Computed values

formula, space group, method, bulk modulus B [GPa]
tetragonal Ca2AuIn8, "P4/mmm, No. 123", r²SCAN, 48